DFT results

r²SCAN+rVV10 gives CdCl2Cs2I2 (space group I4/mmm, No. 139) a distance between the nearest cadmium and chlorine atoms of 2.71 Å, a distance between the nearest cadmium and iodine atoms of 2.91 Å and a distance between the nearest cesium and chlorine atoms of 3.56 Å.
DFT-r2SCAN predicts that Sr2Ga5Al3 (space group P-4m2) has a distance between the nearest gallium and aluminum atoms of 2.55 Å, a NN Ga–Ga separation of 2.63 Å, a NN Al–Al separation of 2.66 Å and a distance between the nearest strontium and gallium atoms of 3.38 Å.
DFT-r2SCAN gives AgLi2Sn (space group F-43m, No. 216) a lowest ω_opt(Γ) (< 0 if imaginary) of 121.5 1/cm, an electron-phonon coupling strength λ of 0.359 and an electronic MFP λ_e (T = 300 K) of 14.00 nm.
r²SCAN+rVV10 predicts that Br6CaOs (space group C2/m, No. 12) has an AFM ordering temperature (T_N) of 4.2 K, a mean-field critical temperature of 6.7 K, a Curie–Weiss θ of -6.5 K, a spin-wave bandwidth of 2.1 meV, a largest spin-wave velocity of 1.4 km s⁻¹ and a magnon velocity (minimum) of 0.54 km s⁻¹.
HSE06 + SOC predicts that valence-band holes in ordered Mg0.5Cd0.5Se (space group Cm, No. 8) has a thermoelectric power at 900 K and a carrier density of 1e+18 cm⁻³ of 702 uV/K, a thermoelectric power at 900 K and a carrier density of 1e+19 cm⁻³ of 504 uV/K, a thermoelectric power at 900 K and a carrier density of 1e+20 cm⁻³ of 309 uV/K and a thermoelectric power at 900 K and a carrier density of 1e+21 cm⁻³ of 136 uV/K.
r²SCAN+rVV10 gives CeNa3Sb2Te6 (space group C2/m, No. 12) an electron effective mass in a direction tilted 2 degrees from the a axis of 4.8 m0, an electron effective mass along the b axis of 9.6 m0 and an electron effective mass in a direction tilted 2 degrees from the perpendicular to the ab plane of 14 m0.
r²SCAN+rVV10 predicts that Br2P2Rb5 (space group Cmce, No. 64) has a theoretical band gap E_g of 0.00 eV.
r²SCAN with HSE06 band edges gives O replacing N (O_N) in LaMg2N4Nb (space group Pmn21, No. 31) (4b site (0.22, 0.66, 0.61), under growth conditions most favorable to the defect) (remark: further charges may be stable) a defect formation energy at mid-gap of 0.31 eV.
DFT-PBEsol predicts that FePSb (space group Pmn21, No. 31) has a bulk modulus B_0 of 149 GPa.
DFT-r2SCAN predicts that olivine-type GeMg2S4 (temperature: 600 K) has a heat-carrier mean free path (median) of 17 nm, a median v_g (heat carriers) of 3.1 km s⁻¹ and a median relaxation time of heat-carrying phonons of 5.1 ps.
DFT-r2SCAN predicts that Ir4Mg3W (space group P4/mmm, No. 123) has a theoretical band gap with SOC of 0.00 eV.
r²SCAN+U predicts that Ba4MnSn3O12 (space group Im-3m) has a distance between the nearest manganese and oxygen atoms of 1.97 Å, a distance between the nearest tin and oxygen atoms of 2.04 Å and a distance between the nearest barium and oxygen atoms of 2.88 Å.
DFT-r2SCAN gives Co6ZnZr5 (space group Immm, No. 71) a Drude plasma energy ħΩ_p of 3.04 eV, a Fermi-surface rms average of v_F of 3.84 ×10⁵ m/s, a ρ_0 × λ of 21.9 ×10⁻¹⁶ Ω m², a ħω_p,min of 2.72 eV, a maximum plasma frequency of 3.19 eV and a ρλ product along the best axis of 19.7 ×10⁻¹⁶ Ω m².
r²SCAN+U+rVV10 predicts that Br6CoCuRb2 (space group P-1, No. 2) has a convex hull distance ΔE_hull of 30 meV per atom and a crystal density of 4.57 g cm⁻³.
DFT-HSE06 predicts that Ba2BrClH2 (space group P4mm, No. 99) has a theoretical band gap E_g of 4.36 eV.
r²SCAN+rVV10 predicts that a substitutionally disordered alloy of Sr0.257Sn0.743Te (space group Fm-3m, No. 225) has an energy of mixing of 32.8 meV per atom, a symmetric Margules parameter W of 0.343 eV per shared site, a crystal density of 5.93 g cm⁻³ and a relative volume deviation from Vegard's law of 1.1 %.